{"formula": "melt-quenched amorphous In0.57Sn0.43O1.715", "xc": "r2SCAN meta-GGA", "remark": "a learned potential made the glass", "low-frequency dielectric constant": 15.850}
{"formula": "melt-quenched amorphous HfO2-Al2O3-BaO (molar ratio 66.3:16.3:17.4)", "xc": "r2SCAN meta-GGA", "remark": "a learned potential made the glass", "low-frequency dielectric constant": 14.799}
{"formula": "amorphous Ge35S65", "xc": "r2SCAN meta-GGA", "remark": "a learned potential made the glass", "low-frequency dielectric constant": 6.979}
{"formula": "melt-quenched amorphous Si0.4Y0.28Al0.22B0.1O1.34N0.24", "xc": "r2SCAN meta-GGA", "remark": "a learned potential made the glass", "low-frequency dielectric constant": 9.51}
{"formula": "melt-quenched amorphous Ta2O5-GeO2-TiO2 (15.5 mol% GeO2 and 12.1 mol% TiO2, balance Ta2O5)", "xc": "r2SCAN meta-GGA", "remark": "a learned potential made the glass", "low-frequency dielectric constant": 18.318}
{"formula": "melt-quenched amorphous SiO2-Al2O3-BaO (molar ratio 57.1:14.3:28.6)", "xc": "r2SCAN meta-GGA", "remark": "a learned potential made the glass", "low-frequency dielectric constant": 7.508}
{"formula": "amorphous Si81Ca19 oxynitride with 73% N", "xc": "r2SCAN meta-GGA", "remark": "a learned potential made the glass", "low-frequency dielectric constant": 9.80}
{"formula": "melt-quenched amorphous Ta2O5-TiO2-Al2O3-La2O3 (molar ratio 43.8:46.2:6.2:3.8)", "xc": "r2SCAN meta-GGA", "remark": "a learned potential made the glass", "low-frequency dielectric constant": 19.900}
{"formula": "melt-quenched amorphous Si0.89B0.11O0.4N1.03", "xc": "r2SCAN meta-GGA", "remark": "a learned potential made the glass", "low-frequency dielectric constant": 7.600}
{"formula": "melt-quenched amorphous Y0.92Sc0.08O1.25N0.17", "xc": "r2SCAN meta-GGA", "remark": "a learned potential made the glass", "low-frequency dielectric constant": 17.7}
{"formula": "melt-quenched amorphous Ga2O3-GeO2-WO3-ZnO (molar ratio 17.6:35.3:23.5:23.5)", "xc": "r2SCAN meta-GGA", "remark": "a learned potential made the glass", "low-frequency dielectric constant": 8.84}
{"formula": "amorphous Hf50Ta50 oxide", "xc": "r2SCAN meta-GGA", "remark": "a learned potential made the glass", "low-frequency dielectric constant": 20.295}
{"formula": "melt-quenched amorphous Si0.6La0.4O1.2N0.4", "xc": "r2SCAN meta-GGA", "remark": "a learned potential made the glass", "low-frequency dielectric constant": 13.3}
{"formula": "melt-quenched amorphous Si0.42C0.4H0.18 (density 2.102 g/cm³)", "xc": "r2SCAN meta-GGA", "remark": "a learned potential made the glass", "low-frequency dielectric constant": 8.734}
{"formula": "melt-quenched amorphous SnO2-In2O3-WO3 (molar ratio 57.1:19:23.8)", "xc": "r2SCAN meta-GGA", "remark": "a learned potential made the glass", "low-frequency dielectric constant": 14.921}
{"formula": "melt-quenched amorphous Si0.55Al0.45O0.92N0.57", "xc": "r2SCAN meta-GGA", "remark": "a learned potential made the glass", "low-frequency dielectric constant": 7.917}
{"formula": "melt-quenched amorphous Al2O3-B2O3-SiO2-ZrO2 (molar ratio 23.4:22.6:36.5:17.5)", "xc": "r2SCAN meta-GGA", "remark": "a learned potential made the glass", "low-frequency dielectric constant": 5.63}
{"formula": "melt-quenched amorphous ZnO-SiO2-In2O3 (molar ratio 66.7:29.2:4.2)", "xc": "r2SCAN meta-GGA", "remark": "a learned potential made the glass", "low-frequency dielectric constant": 9.763}
{"formula": "melt-quenched amorphous Se48Te27Ge25", "xc": "r2SCAN+rVV10", "remark": "a learned potential made the glass", "ε_s": 14.2}
{"formula": "amorphous Mg40Al39Si21 oxide", "xc": "r2SCAN meta-GGA", "remark": "a learned potential made the glass", "low-frequency dielectric constant": 7.696}
{"formula": "melt-quenched amorphous Hf0.74Zr0.18La0.08O1.04N0.61", "xc": "r2SCAN meta-GGA", "remark": "a learned potential made the glass", "low-frequency dielectric constant": 23.830}
{"formula": "melt-quenched amorphous Ta2O5-Nb2O5-GeO2 (molar ratio 45.4:22.7:31.9)", "xc": "r2SCAN meta-GGA", "remark": "a learned potential made the glass", "low-frequency dielectric constant": 17.514}
{"formula": "melt-quenched amorphous In0.65Zn0.35O1.325", "xc": "r2SCAN meta-GGA", "remark": "a learned potential made the glass", "low-frequency dielectric constant": 15.746}
{"formula": "melt-quenched amorphous TiO2-Ta2O5-Nb2O5 (molar ratio 63:21.9:15.1)", "xc": "r2SCAN meta-GGA", "remark": "a learned potential made the glass", "low-frequency dielectric constant": 25.315}